Simulation summary

MnFe2Ni [#166] was studied in MACE-MPA-0 (machine-learned potential), where its lowest q = 0 optical phonon frequency ν_opt (minus sign if imaginary) equals 81.21 cm-1.

Within r2SCAN with HSE06 band edges, Sb vacancy in Pa3Rh3Sb4 [I-43d] is found to have a zero-phonon line for electron capture in charge state +2 of 0.53 eV, a dFC (electron capture, initial charge state +2) of 0.07 eV, a vertical emission energy for radiative electron capture by the +2 state of 0.45 eV and an emission linewidth at 300 K for electron capture by the +2 charge state of 0.15 eV.

Within r2SCAN meta-GGA, CaPdPb [#189] is found to have a superconducting energy gap of 0.070 meV, a London magnetic penetration depth of 64 nm, a superconducting coherence length of 1000 nm, an electronic heat capacity coefficient renormalised by electron-phonon coupling of 5.0 mJ/(K² mol of formula units), an electronic density of states N(EF) for both spin directions of 0.48 per eV per atom and a plasma frequency of 3.7 eV.

Within r2SCAN meta-GGA, Pd20Sb7 [#148] is found to have a maximum ρλ over the transport axes of 30.7 ×10⁻¹⁶ Ω m².

Within r2SCAN meta-GGA, Y4Pd12Ga [#229] is found to have a bare intraband plasma frequency ħω_p of 3.25 eV, a lowest-energy plasmon of 10.11 eV, a solar-weighted absorptance of an optically thick sample of 45 %, a daylight transmission at 10 nm thickness of 17 % and an average imaginary part of the interband relative permittivity (800–2500 nm) of 26.

NiIn2GeO6 [R3] was studied in r2SCAN+U and HSE06, where its maximum polar LO phonon wavenumber equals 678 cm-1.

Within r2SCAN meta-GGA, Na15Sn4 [#220] is found to have a Sn 5s PDOS at EF (states/eV/Sn atom) of 0.004 and a Sn 5p PDOS at EF (states/eV/Sn atom) of 2.47.

NaAlSiO4 [#82] was studied in WC, where its calculated minimum direct band gap equals 4.926 eV.

Within r2SCAN meta-GGA, Cu2BeGeS4 [#121] is found to have a constant-volume specific heat capacity at 298 K of 0.511 J g⁻¹ K⁻¹.

BiCoTeO6 [P-31c] was studied in r2SCAN+U, where its net magnetic moment μ equals 0.00 μ_B/atom.

Hf3Ni2Si3Ge [#8] was studied in DFT (PBEsol), where its heat of formation equals -0.80 eV/atom.

The (100) surface of Ca2MgSi2O7 [P21/c] (ending in half a plane of O over Ca, from the bulk band edges) was studied in HSE06 hybrid DFT, where its surface ionization energy equals 7.26 eV.